DFT results

Task: estimate the DFT-r2SCAN result for Sr3Ga3Ge2NbO14 (space group P321, #150).
Answer: electronic permittivity 3.45, ionic permittivity 11.4, refractive index 1.86, birefringence 0.080, reflectance below the gap 0.090 and electronic polarisability 33.5 Å³ per formula unit

Task: estimate the r²SCAN+rVV10 result for C13H16N4O3 (space group P-1).
Answer: volume 8.9 Å³ per atom

Task: estimate the r²SCAN+rVV10 with HSE06 band edges result for Pmn21 Cu2MgSiS4(010) on I41/a CaZnF4(101).
Answer: valence offset (film less substrate) 3.92 eV and conduction offset (film less substrate) -0.80 eV

Q: What does DFT-r2SCAN give for Ba2VSe3F2 (space group Pnma)?
A: The electron density of states mass is 11 m_e, the effective density of conduction states at 300 K is 9.1e+20 per cm³, the distance to the next conduction band of its spin is 0.00 eV, the distance to the conduction bottom of the other spin is 0.76 eV, the hole mass is 17 m_e and the hole density of states mass is 8.3 m_e.

Task: estimate the DFT-r2SCAN result for Y3IrPt2Sn3 (space group P-62m).
Answer: shear modulus 53.3 GPa, Young's modulus 140 GPa, Poisson ratio 0.31, density 10.4 g/cm³, hydrostatic bulk modulus 123 GPa and universal anisotropy index 0.57

Task: estimate the DFT-r2SCAN result for HfAl2 (space group Fd-3m, #227).
Answer: elastic constant (C11) 283 GPa, elastic constant (C12) 50.3 GPa and elastic constant (C44) 101 GPa

Q: What does DFT-HSE06 give for ordered Mg0.5Zn0.5Se (space group P-4m2, #115) ([100]–[001] shear strain: +1.5%)?
A: The computed smallest direct gap is 2.877 eV.

Task: estimate the r²SCAN+rVV10 result for Th(C2O4)2·4H2O (space group C2/c, #15).
Answer: shear modulus 13.4 GPa, Young's modulus 35.7 GPa, Poisson ratio 0.33, density 3.17 g/cm³, hydrostatic bulk modulus 31.5 GPa and universal anisotropy index 5.5

Q: What does DFT-r2SCAN give for ScNi5Ga7 (space group Imm2, #44)?
A: The elastic constant (C44) is 68.6 GPa, the elastic constant (C55) is 62.4 GPa and the elastic constant (C66) is 68.5 GPa.

Q: What does PET-MAD-S 1.6 (machine-learned potential) give for Cs2Li2HfSe4 (space group C222, #21)?
A: The shear modulus (Hill average) is 10.64 GPa, the Young's modulus (Hill average) is 26.60 GPa, the Poisson's ratio (Hill average) is 0.250, the longitudinal speed of sound in a polycrystal is 2.664 km/s, the transverse speed of sound in a polycrystal is 1.538 km/s and the elastic Debye temperature is 160.5 K.

Task: estimate the DFT-r2SCAN result for VW2B4 (space group Immm, #71) (remark: metallic, and in good metals electrons carry most of the heat).
Answer: bulk over shear modulus 1.49, longitudinal sound speed 7.25 km/s, transverse sound speed 4.32 km/s, mean sound speed 4.78 km/s, Debye temperature 677 K and minimum lattice thermal conductivity 2.0 W/(m K)

Q: What does r²SCAN+rVV10 give for the Sb(0001)/1L-α-In2Se3 (tetrahedral In down) junction?
A: The unrelaxed work of separation is 0.225 J/m², the spacing is 3.531 Å, the work function of the contact is 4.022 eV and the change of vacuum level on adding the sheet is 1.514 eV.

Task: estimate the r²SCAN and r²SCAN+rVV10 result for Pb2AuI7 (space group P-1).
Answer: static dielectric constant 22.0

Q: What does Boltzmann equation in r²SCAN give for Y2W3O12 (space group C2/c, #15) (temperature: 300)?
A: The mean lattice thermal conductivity at 300 K by the Boltzmann equation in r2SCAN is 1.83 W/(m K), the lattice thermal conductivity in its worst direction at 300 K by the Boltzmann equation in r2SCAN is 1.61 W/(m K), the ratio of the best direction's lattice thermal conductivity to the worst's at 300 K by the Boltzmann equation in r2SCAN is 1.29, the mean width of the phonons, as a share of their frequency, in r2SCAN at 300 K is 2.9 % and the share of the lattice thermal conductivity that is tunnelling between modes at 300 K by the Boltzmann equation in r2SCAN is 25.00 %.

Task: estimate the r²SCAN+rVV10 shifted to the HSE06 gap result for FrK2Au3Sb2 (space group R-3m, #166).
Answer: computed onset above band gap 0.22 eV, onset of direct absorption at 10 per μm 2.03 eV, direct absorption at 589 nm 19 per μm and efficiency of an ideal solar cell 0.5 μm thick by direct absorption 26.5 %

Task: estimate the DFT-r2SCAN result for YGa3 (space group Pm-3m).
Answer: density 6.463 g/cm³, mean distance to the nearest neighbour 3.003 Å, lattice constant a 4.247 Å and mean distance from the Ga site to its 12 nearest neighbours 3.003 Å

Q: What does DFT-PBEsol give for NaMoTl2F6 (space group Fm-3m, #225) (biaxially strained by +2% in the (111) plane) (remark: without LO-TO splitting)?
A: The highest zone-center phonon is 517 cm⁻¹.

Task: estimate the DFT-r2SCAN result for TiTaAlC (space group P-3m1, #164).
Answer: permittivity at 633 nm (ε1) 1.5 and permittivity at 633 nm (ε2) 16

Task: estimate the r²SCANh result for KCO2H (space group Cmcm, #63) (biaxially strained by -2% in the (100) plane).
Answer: reflectance at 589 nm 4.380 %, refractive index at 589 nm 1.529, extinction coefficient at 589 nm 0.000, refractive index at 193 nm 1.785 and extinction coefficient at 193 nm 0.009

Task: estimate the DFT-r2SCAN result for Ni3Pt (space group P63/mmc).
Answer: permittivity at 633 nm (ε1) -16 and permittivity at 633 nm (ε2) 21

Q: What does r²SCAN with spin–orbit coupling give for electrons in the conduction band of cubic In2Ge2O7?
A: The Seebeck coefficient at 900 K (doping 1e+18 per cm³) is -447 μV/K, the Seebeck coefficient at 900 K (doping 1e+19 per cm³) is -254 μV/K and the Seebeck coefficient at 900 K (doping 1e+20 per cm³) is -96 μV/K.

Task: estimate the DFT-r2SCAN result for Hf4AuZn (space group P4/mmm).
Answer: states at the Fermi level 0.55 per eV per atom

Task: estimate the r²SCAN+rVV10 result for KTlTaBr6 (space group P-31c).
Answer: computed band gap 0.34 eV

Q: What does DFT-r2SCAN give for CdReO4Cl (space group C2/m)?
A: The energy above hull is 11 meV/atom, the cohesive energy is 4.67 eV/atom, the density is 4.59 g/cm³ and the formation energy with spin-orbit coupling is -1.618 eV/atom.